Simulation summary

Crystal  Symmetry  Case  Theory  Remark  Result  lab value
BTeF  R3m, #160  -  rev-vdW-DF2  -  E_f -1.01 eV atom⁻¹  -
CsSn2Cl5  I4/mcm  electrons  HSE06+SOC  -  maximum PF/τ at room temperature with a Seebeck coefficient of at least 100 μV/K in magnitude 7.7 ×10¹⁰ W/(m K² s)  -
Rh3Pt  C2/m  -  DFT (r2SCAN)  -  E_f -0.01 eV atom⁻¹  -
Fe6Ga2N  Fm-3m, #225  -  hybrid DFT (HSE06)  doubtful; without LO-TO splitting  highest phonon wavenumber at q = 0 (without LO–TO splitting) 395 cm^-1  -
Rh5B4  P6_3/mmc, #194  (10-11)-oriented surface, outermost layer Rh, subsurface Rh (out of RhB), B, B, B (out of RhB), Rh, B and Rh  DFT (r2SCAN)  -  vertical relaxation of surface rhodium (negative towards the centre of the slab) -0.12 Å  -
Ni2FeGeO6  P1, #1  -  r2SCAN+U and HSE06  -  static relative permittivity 14.1  -
C10H7BF2N2O2  P-1, #2  -  r2SCAN+rVV10  -  elastic tensor component C44 9.5 GPa; elastic tensor component C55 9.4 GPa; elastic tensor component C66 8.0 GPa; elastic tensor component C14 0.2 GPa; elastic tensor component C15 4.2 GPa; elastic tensor component C16 4.6 GPa  -
CaTa4O8  Cm, #8  -  DFT (r2SCAN)  -  DOS at E_F 0.12 per eV per atom  -
CaAl2Si2-type BaCd2As2  -  hydrogen at an interstitial site (H_{i})  the study of a defect (r2SCAN, against HSE06's band edges)  -  E_form (mid-gap Fermi level, growth conditions favoring the defect) 1.49 eV  -
Ba2SiAsP  Pmmn, #59  -  r2SCAN+rVV10  -  Drude plasma frequency 2.90 eV; r.m.s. Fermi speed 6.63 ×10⁵ m/s; bulk resistivity × electron mean free path 42.5 ×10⁻¹⁶ Ω m²; minimum plasma energy ħω_p 0.65 eV; ħω_p (max) 4.63 eV; ρλ along the most favorable axis 18.1 ×10⁻¹⁶ Ω m²  -
BaY2O4  Pnma  Y 3d core level, reference: yttrium, in space group 194  DFT (r2SCAN)  -  VBM-referenced binding energy (BE) 154.63 eV; ΔBE -1.17 eV; initial-state core-level shift -3.50 eV; final-state contribution to the core-level shift 2.33 eV  -
Fm-3m ZrO2(110) on I-42d CuGaS2(110)  -  -  r2SCAN+rVV10 with HSE06 band edges  -  valence band lineup (film measured from the substrate) -2.55 eV; conduction band lineup (film measured from the substrate) 0.263 eV  -
In0.0625Al0.9375Sb/In0.25Ga0.75Sb on In0.25Ga0.75Sb(001)  -  -  HSE06+SOC  -  conduction band lineup (second layer measured from the first layer) -0.718 eV; valence band lineup (first layer measured from the second layer) -0.430 eV; calculated band gap of the first layer 1.47 eV; calculated band gap of the second layer 0.320 eV  -
Ca2AgMnCl8  P2/m, #10  -  hybrid DFT (HSE06)  -  calculated bandgap 0.00 eV  -
BaNiSnGe2  I4mm, #107  -  DFT (r2SCAN)  -  mean atomic volume 22.1 Å^3/atom  -
Ra2BaWO6  Fm-3m, #225  -  DFT (r2SCAN)  -  calculated bandgap 3.14 eV  -
SnTe5  P2/m, #10  -  r2SCAN+rVV10  -  net spin moment 0.00 μB per atom  -
BeSiAsP  Cc, #9  nickel replacing beryllium (NiBe)  r2SCAN with HSE06 band edges  -  spectral width of the emission at room temperature (h⁺ capture, initial q = -1) 0.22 eV  -
KNaMnBr4  P2_1/m, #11  -  hybrid DFT (HSE06)  -  largest sphere-integrated Mn moment magnitude 4.39 μ_B  -
Ti3GaC2  P6_3/mmc, #194  -  DFT (r2SCAN)  -  shortest Ti–C distance 2.07 Å; shortest Ti–Ga distance 2.83 Å  -
4H-cadmium telluride  -  -  DFT (r2SCAN)  -  calculated direct gap E_g^dir 1.18 eV  CdTe (zinc blende, F-43m): band gap 1.5 eV
Sn2SeTe  Cm, #8  +1% [100] uniaxial strain  rev-vdW-DF2  doubtful: the gap is so narrow that the bands may be inverted  harmonic average of the effective mass of holes over crystal directions 0.139 m₀  -
NbWMo2B4  Amm2  (102) surface, ending in Mo over 2 B and W  DFT (r2SCAN)  -  work function Φ 4.63 eV  -
ZrMn2  P6_3/mmc, #194  -  DFT (r2SCAN)  -  average Zr Bader charge 1.13 e; average Mn Bader charge -0.57 e  -
Ga4SnC4  P6_3mc, #186  -  DFT (r2SCAN)  -  mean atomic volume 13.2 Å^3/atom  -
cubic potassium antimonide  -  -  r2SCAN+rVV10 and r2SCAN  -  vibrational frequency with the highest IR intensity 66 cm^-1; highest infrared intensity among the vibrational modes 298 km/mol; combined IR intensity of all vibrational modes 386 km/mol; largest ω_LO among the polar modes 132 cm^-1  -
Bi3AsO7  P-1, #2  -  DFT (r2SCAN)  -  shortest As–O distance 1.80 Å; shortest Bi–O distance 2.10 Å  -
Mg3Nb6O11 (0001)/AlN (10-10) interface  -  -  r2SCAN+rVV10  -  work of separation (WoS) 2.53 J m-2; minimum atom–atom distance between film and substrate 1.86 Å; interface dipole barrier -1.65 eV  -
Co3O5F  Pmn2_1, #31  -  r2SCAN+U  -  mean atomic volume 8.8 Å^3/atom  -
Ir2P (diiridium phosphide)  Fm-3m, #225  -  DFT (r2SCAN)  -  free-carrier plasma frequency 7.9 eV; rms electron speed at E_F 1.17 ×10⁶ m/s; electron–phonon coupling-weighted log-average phonon energy ħω_log 15 meV; λ-weighted rms phonon frequency √⟨ω²⟩ 23 meV; Eliashberg function moment 2∫ω α²F(ω) dω 140 meV²; phonon energy at which the cumulative electron-phonon coupling λ(ω) reaches half its total 15 meV  -
Hf2ON2  P1  Tb on Hf's site, site 1a at 0.3 0.04 0.75  r2SCAN with HSE06 band edges  further charges may be stable  number of unpaired electrons outside 4f shells in charge state 0 1; number of unpaired electrons outside 4f shells in charge state -1 0.00  -
Ba3AmTa2O9  P-3m1, #164  -  DFT (r2SCAN)  -  μ_0M_s 0.35 T; spin polarization at E_F 100 %  -